First-principles data

| Formula | System | Functional | Cell length c [Å] | ρ [g/cm^3] | avg. NN distance r_NN [Å] | Minimum first-shell coordination distance d_min of O [Å] | d_max from O to its first coordination shell [Å] | Mean transverse strain ε_trans [%] | expt. |
|---|---|---|---|---|---|---|---|---|---|
| rhombohedral potassium niobate | +1.5% uniaxial strain parallel to [11-20] | r2SCAN | 6.971 | 4.565 | 2.067 | 1.872 | 2.203 | -0.409 | unstrained KNbO3 (Amm2): density = 4.64 g/cm³ (298 K) |